A substitutional strontium impurity at the boron site (Sr_B) in h-BN (P6₃/mmc) was studied in r2SCAN+rVV10 with HSE06 band edges, where its ZPL position for electron capture by a center of charge 0 equals 2.94 eV, its structural relaxation energy after a defect of charge 0 captures an electron equals 0.53 eV, its peak emission energy E_em for electron capture at charge 0 (if radiative) equals 2.41 eV and its emission FWHM at 300 K for electron capture in charge state 0 equals 0.59 eV.

Within r2SCAN with HSE06 band edges, Nb on Ti's site in Sr5Ti2N6 (C2/c) (remark: further charges may be stable) is found to have an E_ZPL (hole capture, initial charge 0) of 1.87 eV, a reorganisation energy λ for hole capture by a centre of charge 0 of 0.48 eV, an average phonon energy for hole capture in charge state 0 of 68 meV, a Huang–Rhys factor (lower bound) for hole capture in the 0 charge state of 7.2 and a free-to-bound emission peak (radiative hole capture, initial q = 0) of 1.38 eV.

Within r2SCAN with HSE06 band edges, N on O's site in Sr2Zn2O2SeS (P3m1) (site 1c at 2/3 1/3 0.43) is found to have an E_ZPL (hole capture, initial charge -1) of 1.69 eV, a reorganisation energy λ for hole capture by a centre of charge -1 of 0.56 eV, an average phonon energy for hole capture in charge state -1 of 34 meV, a Huang–Rhys factor (lower bound) for hole capture in the -1 charge state of 16.5, a classical NMP hole-capture barrier (initial charge state -1) of 0.57 eV and a free-to-bound emission peak (radiative hole capture, initial q = -1) of 1.13 eV.

Within r2SCAN with HSE06 band edges, a substitutional carbon impurity at the oxygen site (C_O) in Ba₃Nb₂O₂(PO₄)₄ (P1̄) (2i site at (0.05, 0.19, 0.22)) (remark: further charges may be stable) is found to have a ZPL position for electron capture by a center of charge +4 of 2.69 eV, a structural relaxation energy after a defect of charge +4 captures an electron of 1.05 eV and a peak emission energy E_em for electron capture at charge +4 (if radiative) of 1.64 eV.

A boron-site vacancy (V_B) in Ba₃(BO₃)As (P6₃/mmc) was studied in r2SCAN with HSE06 band edges (remark: further charges may be stable), where its ZPL position for electron capture by a center of charge -2 equals 1.18 eV, its structural relaxation energy after a defect of charge -2 captures an electron equals 0.54 eV, its mean phonon energy of the q → q − 1 electron-capture transition with q = -2 equals 36 meV, its lower bound on the Huang–Rhys factor S for electron capture in charge state -2 equals 14.9, its classical NMP barrier (e⁻ capture, initial charge state -2) equals 0.19 eV and its peak emission energy E_em for electron capture at charge -2 (if radiative) equals 0.64 eV.

Erbium on the neodymium site (Er_Nd) in NdEr₃S₆ (P2₁/m) was studied in r2SCAN with HSE06 band edges, where its ZPL position for electron capture by a center of charge +2 equals 1.42 eV.

Within hybrid DFT (HSE06), a substitutional vanadium impurity at the silicon site in β-SiC (remark: further charges may be stable) is found to have an E_ZPL (hole capture, initial charge 0) of 1.16 eV, a reorganisation energy λ for hole capture by a centre of charge 0 of 0.34 eV, an average phonon energy for hole capture in charge state 0 of 92 meV, a Huang–Rhys factor (lower bound) for hole capture in the 0 charge state of 3.7, a classical NMP hole-capture barrier (initial charge state 0) of 0.50 eV and a free-to-bound emission peak (radiative hole capture, initial q = 0) of 0.82 eV.

Within r2SCAN with HSE06 band edges, a substitutional titanium impurity at the niobium site (Ti_Nb) in fergusonite LuNbO₄ is found to have a ZPL position for electron capture by a center of charge 0 of 4.23 eV, a structural relaxation energy after a defect of charge 0 captures an electron of 1.14 eV, a mean phonon energy of the q → q − 1 electron-capture transition with q = 0 of 52 meV, a lower bound on the Huang–Rhys factor S for electron capture in charge state 0 of 21.8, a classical NMP barrier (e⁻ capture, initial charge state 0) of 2.10 eV and a peak emission energy E_em for electron capture at charge 0 (if radiative) of 3.09 eV.